First-principles data

Hf4C3N [I4/mmm] by r2SCAN -> cell volume 196.3 Å³, number of atoms in the cell 16, volume per atom 12.27 Å³
AlLaAgIn [F-43m] by PET-OMAD-S (machine-learned potential) -> cell volume 363.8 Å³, number of atoms in the cell 16, volume per atom 22.74 Å³
IrV₁₁ [No. 71] by r2SCAN -> cell volume (24 atoms) 317.4 Å³
NbTa₄Te₄ [No. 87] by MACE-MPA-0 (machine-learned potential) -> cell volume 382.9 Å³, number of atoms in the cell 18, volume per atom 21.27 Å³
WRh₂O₇ [No. 14] by r2SCAN+rVV10 -> cell volume (80 atoms) 881.6 Å³, volume per atom 11.02 Å³
Pd₄MnSr₂Ge₃ [No. 115] by r2SCAN -> cell volume (10 atoms) 198.2 Å³, volume per atom 19.82 Å³
ordered Rb₀.₅Li₁.₅Pt₃ [No. 189] by PBE -> cell volume (10 atoms) 197.0 Å³, volume per atom 19.70 Å³
Al₄FeLaGe₂ [No. 166] by HSE12 -> cell volume (hexagonal axes, Z = 3) 462.8 Å³
C₅H₂N₂O₆U [No. 15] by r2SCAN+rVV10 -> cell volume 1526 Å³, number of atoms in the cell 128, volume per atom 11.92 Å³
In2Sn [R-3m] by r2SCAN -> cell volume (hexagonal axes) 243.8 Å³, number of atoms in the cell 9, volume per atom 27.09 Å³
Mn₄V₃Ti [No. 47] by PET-OMat-S (machine-learned potential) -> cell volume 97.43 Å³, number of formula units Z 1
BiMnMg [No. 216] by optB86b-vdW -> cell volume (12 atoms) 278.1 Å³
SnBaO₂ [No. 59] by r2SCAN -> cell volume (Z = 2) 195.2 Å³
InSb₃Te₆ [No. 160] by PBE+D3(BJ) -> cell volume (hexagonal axes) 933.3 Å³, number of atoms in the cell 30, volume per atom 31.11 Å³
alpha-tin monoxide [No. 129] by LDA -> cell volume (Z = 2) 67.88 Å³, volume per atom 16.97 Å³
TaNiCu4 [F-43m] by EAM (force field) -> cell volume (Z = 4) 302.1 Å³
Al₃Co₂Ru [No. 123] by r2SCAN -> cell volume (6 atoms) 71.99 Å³
FeSbO₃ [No. 160] by r2SCAN+U+rVV10 -> cell volume (hexagonal axes) 194.6 Å³, number of atoms in the cell 15
VHgSeS [No. 160] by r2SCAN+rVV10 -> cell volume (hexagonal axes) 250.1 Å³, number of atoms in the cell 12
In₂Al₃AsBi₄ [No. 160] by r2SCAN+SOC -> cell volume (hexagonal axes) 982.4 Å³, number of atoms in the cell 30
vacancy-ordered double perovskite cesium hafnium bromide by r2SCAN+rVV10 -> cell volume (Z = 4) 1247 Å³
rock-salt vanadium carbide by PET-MAD-S 1.6 (machine-learned potential) -> cell volume 71.19 Å³, number of atoms in the cell 8
Th7Hf3O20 [P1] by r2SCAN -> cell volume (Z = 1) 420.0 Å³, volume per atom 14.00 Å³
Lu4O5 [I4cm] by r2SCAN -> cell volume 1113 Å³, number of atoms in the cell 72, volume per atom 15.46 Å³